Computed values

Calculations on BiSbSeTe<sub>2</sub> (Imm2) with r2SCAN meta-GGA yield a unit cell volume (20 atoms) of 624.3 Å³ and a volume per atom of 31.21 Å³.

Calculations on TiWAl10 (P312) with DFT (PBEsol) yield a unit cell volume (Z = 1) of 186.4 Å³.

Calculations on HfSiO<sub>4</sub> (hafnium silicate) (Cmmm) with HSE06 hybrid DFT yield a volume of the unit cell of 120.4 Å³ and a number of atoms in the cell of 12.

With r2SCAN+rVV10, we obtain for L12 FePt<sub>3</sub> a unit-cell volume of 57.96 Å³ and a number of formula units Z of 1.

Calculations on MnRhCoGa (F-43m) with DFT (PBEsol) yield a volume of the conventional unit cell of 197.2 Å³ and a number of atoms in the cell of 16.

Calculations on Sr2MnGa3As4 (P2/m) with DFT (PBE) yield a conventional cell volume of 503.6 Å³ and a number of formula units Z of 2.

Calculations on BiAsO4 (C2/c) with r2SCAN meta-GGA yield a cell volume (Z = 4) of 331.7 Å³ and a volume per atom of 13.82 Å³.

Calculations on Fe<sub>3</sub>B (triiron boride) (Pnma) with HSE06 hybrid DFT (remark: doubtful) yield a unit cell volume of 164.7 Å³, a number of atoms in the cell of 16 and a volume per atom of 10.30 Å³.

Calculations on MgCu4Al (F-43m) with r2SCAN+SOC yield a unit-cell volume of 320.2 Å³, a number of atoms in the cell of 24 and a volume per atom of 13.34 Å³.

Calculations on TlYS<sub>2</sub> (R-3m) with r2SCAN meta-GGA yield a cell volume (hexagonal axes, Z = 3) of 314.5 Å³ and a volume per atom of 26.21 Å³.

With r2SCAN+rVV10, we obtain for Gd<sub>2</sub>Ag<sub>2</sub>TeSe<sub>3</sub> (Cm) a unit cell volume of 414.4 Å³ and a number of atoms in the cell of 16.

Calculations on PtNiCu<sub>2</sub> (C2/m) with PET-OMat-S (machine-learned potential) yield a unit cell volume of 100.6 Å³ and a number of atoms in the cell of 8.